Calculations on ScGa3N4 in Cm with r2SCAN+rVV10 yield a unit cell volume of 192.8 Å³, a number of formula units Z of 2 and a volume per atom of 12.05 Å³.

With DFT (r2SCAN), we obtain for La2ZnFeO6 in C2/m a cell volume of 240.8 Å³, a number of atoms in the cell of 20 and a volume per atom of 12.04 Å³.

With PBE+D3(BJ), we obtain for CaIn2Si2 in P4mm a volume of the unit cell (Z = 1) of 136.8 Å³ and a volume per atom of 27.36 Å³.

With MACE-MPA-0 (machine-learned potential), we obtain for Li4CaZnSn2 in R-3m a unit cell volume (hexagonal axes) of 478.8 Å³ and a number of formula units Z of 3.

Calculations on UAsS in P4/nmm with SevenNet-0 (machine-learned potential) yield a volume of the unit cell of 120.8 Å³ and a number of formula units Z of 2.

With DFT (r2SCAN), we obtain for YScGaN3 in P3m1 a cell volume of 141.1 Å³ and a number of formula units Z of 2.

With MACE-MPA-0 (machine-learned potential), we obtain for wolframite-type magnesium molybdate a unit cell volume (12 atoms) of 136.8 Å³.

Calculations on Cu6Sn5 in C2/c with PBE+D3 yield a unit cell volume (Z = 4) of 768.7 Å³.

With PET-OMat-S (machine-learned potential), we obtain for NiAs-type magnesium selenide a unit cell volume (4 atoms) of 83.86 Å³.

With DFT (PBEsol), we obtain for TiSiN2O in Cc a volume of the unit cell (Z = 4) of 281.8 Å³.

With DFT (PBEsol), we obtain for Y3GaC in Pm-3m a volume of the unit cell (Z = 1) of 111.0 Å³ and a volume per atom of 22.21 Å³.

With rev-vdW-DF2, we obtain for Pb2TeS in Pmmm a unit cell volume of 365.4 Å³ and a number of formula units Z of 3.

Calculations on ideal beta-cristobalite germanium(IV) oxide in Fd-3m with DFT (LDA) yield a volume of the conventional unit cell of 502.2 Å³ and a number of formula units Z of 8.

With DFT (r2SCAN), we obtain for RuNiAgAl2 in I4mm a cell volume (Z = 2) of 135.9 Å³.

With DFT (r2SCAN), we obtain for K3AuSn4 in Pmmn a volume of the conventional unit cell (Z = 2) of 581.3 Å³.

Calculations on Sr2BaCaMg2P2As2 in Cm with DFT (LDA) yield a unit cell volume of 532.5 Å³ and a number of formula units Z of 2.